Crystal	Space group	Functional	Result
MgIr2In2	Immm	r²SCAN	stiffness matrix element C11 203 GPa; stiffness matrix element C12 97.2 GPa; stiffness matrix element C13 105 GPa; stiffness matrix element C22 276 GPa; stiffness matrix element C23 92.5 GPa; stiffness matrix element C33 199 GPa
Li3BN2	P21/c	r²SCAN	stiffness matrix element C44 45.2 GPa; stiffness matrix element C55 35.0 GPa; stiffness matrix element C66 60.3 GPa; stiffness matrix element C15 25.4 GPa; stiffness matrix element C25 -7.6 GPa; stiffness matrix element C35 -4.2 GPa
A15 Nb3Pt	Pm-3n, No. 223	r²SCAN	stiffness matrix element C11 397 GPa; stiffness matrix element C12 126 GPa; stiffness matrix element C44 65.2 GPa
ordered ZnTe0.5S0.5	Cm, No. 8	r²SCAN	stiffness matrix element C46 8.3 GPa
Ba2ZnP2	Ibam, No. 72	r2SCAN+rVV10	stiffness matrix element C11 82.4 GPa; stiffness matrix element C12 29.6 GPa; stiffness matrix element C13 27.7 GPa; stiffness matrix element C22 91.1 GPa; stiffness matrix element C23 19.3 GPa; stiffness matrix element C33 92.7 GPa
Zr2GaGe	P21/m	r²SCAN	stiffness matrix element C11 272 GPa; stiffness matrix element C12 57.1 GPa; stiffness matrix element C13 75.9 GPa; stiffness matrix element C22 235 GPa; stiffness matrix element C23 93.9 GPa; stiffness matrix element C33 203 GPa
Ca4TaN4	P-1	r²SCAN	stiffness matrix element C11 175 GPa; stiffness matrix element C12 49.0 GPa; stiffness matrix element C13 63.4 GPa; stiffness matrix element C22 170 GPa; stiffness matrix element C23 56.1 GPa; stiffness matrix element C33 179 GPa
MgNiAl3	Pnma, No. 62	r²SCAN	stiffness matrix element C11 195 GPa; stiffness matrix element C12 49.1 GPa; stiffness matrix element C13 51.3 GPa; stiffness matrix element C22 137 GPa; stiffness matrix element C23 65.2 GPa; stiffness matrix element C33 133 GPa
CaY5Ag4	P4/mmm, No. 123	r²SCAN	stiffness matrix element C11 85.9 GPa; stiffness matrix element C12 39.4 GPa; stiffness matrix element C13 37.9 GPa; stiffness matrix element C33 80.8 GPa; stiffness matrix element C44 28.7 GPa; stiffness matrix element C66 25.6 GPa
alpha-AgCuPO4	-	r²SCAN	stiffness matrix element C11 122 GPa; stiffness matrix element C12 94.0 GPa; stiffness matrix element C13 72.2 GPa; stiffness matrix element C22 207 GPa; stiffness matrix element C23 86.9 GPa; stiffness matrix element C33 117 GPa
ScMnSi	P4/nmm, No. 129	r²SCAN	stiffness matrix element C11 162 GPa; stiffness matrix element C12 52.8 GPa; stiffness matrix element C13 56.8 GPa; stiffness matrix element C33 199 GPa; stiffness matrix element C44 64.6 GPa; stiffness matrix element C66 89.1 GPa
Ti4VSiSb2	I4/mcm, No. 140	r²SCAN	stiffness matrix element C11 241 GPa; stiffness matrix element C12 92.4 GPa; stiffness matrix element C13 61.8 GPa; stiffness matrix element C33 241 GPa; stiffness matrix element C44 60.2 GPa; stiffness matrix element C66 88.2 GPa
V3CAs	Cmcm, No. 63	r²SCAN	stiffness matrix element C11 302 GPa; stiffness matrix element C12 151 GPa; stiffness matrix element C13 147 GPa; stiffness matrix element C22 226 GPa; stiffness matrix element C23 165 GPa; stiffness matrix element C33 418 GPa
Sr3La3YTe8	R-3m, No. 166	r2SCAN+rVV10	stiffness matrix element C11 71.8 GPa; stiffness matrix element C12 21.4 GPa; stiffness matrix element C13 30.6 GPa; stiffness matrix element C33 57.2 GPa; stiffness matrix element C44 33.6 GPa; stiffness matrix element C14 -14.7 GPa
WMnIr6	P-6m2, No. 187	r²SCAN	stiffness matrix element C11 598 GPa; stiffness matrix element C12 199 GPa; stiffness matrix element C13 191 GPa; stiffness matrix element C33 642 GPa; stiffness matrix element C44 143 GPa
Ti2CoIr2CuGa2	P-4m2, No. 115	r²SCAN	stiffness matrix element C11 323 GPa; stiffness matrix element C12 104 GPa; stiffness matrix element C13 180 GPa; stiffness matrix element C33 244 GPa; stiffness matrix element C44 110 GPa; stiffness matrix element C66 33.6 GPa
CaMg2In	Pmmn	r²SCAN	stiffness matrix element C11 85.4 GPa; stiffness matrix element C12 11.7 GPa; stiffness matrix element C13 28.4 GPa; stiffness matrix element C22 79.4 GPa; stiffness matrix element C23 27.9 GPa; stiffness matrix element C33 40.4 GPa
Ag3In8Ga	Pm-3m	r²SCAN	stiffness matrix element C11 68.4 GPa; stiffness matrix element C12 44.7 GPa; stiffness matrix element C44 16.9 GPa
SrCaZnSbAs	Cmc21, No. 36	r2SCAN+rVV10	stiffness matrix element C44 18.7 GPa; stiffness matrix element C55 35.6 GPa; stiffness matrix element C66 41.9 GPa
C8H12F6N4O6S2Zn	P-1, No. 2	r2SCAN+rVV10	stiffness matrix element C45 0.2 GPa; stiffness matrix element C46 -0.8 GPa; stiffness matrix element C56 -2.1 GPa
tavorite-type LiMg(SO4)F	-	r²SCAN	stiffness matrix element C24 8.9 GPa; stiffness matrix element C25 2.6 GPa; stiffness matrix element C26 -10.2 GPa; stiffness matrix element C34 -1.3 GPa; stiffness matrix element C35 -7.8 GPa; stiffness matrix element C36 -3.6 GPa
Sr4Ag3In	Pmm2	r²SCAN	stiffness matrix element C11 34.1 GPa; stiffness matrix element C12 25.6 GPa; stiffness matrix element C13 20.3 GPa; stiffness matrix element C22 44.6 GPa; stiffness matrix element C23 26.5 GPa; stiffness matrix element C33 41.6 GPa
Ta3Mn8Al	P3m1, No. 156	r²SCAN	stiffness matrix element C11 263 GPa; stiffness matrix element C12 45.8 GPa; stiffness matrix element C13 54.6 GPa; stiffness matrix element C33 296 GPa; stiffness matrix element C44 94.4 GPa; stiffness matrix element C14 2.6 GPa
BaMgCoGa2	P4/mmm, No. 123	r²SCAN	stiffness matrix element C11 164 GPa; stiffness matrix element C12 11.2 GPa; stiffness matrix element C13 9.8 GPa; stiffness matrix element C33 143 GPa; stiffness matrix element C44 26.9 GPa; stiffness matrix element C66 31.4 GPa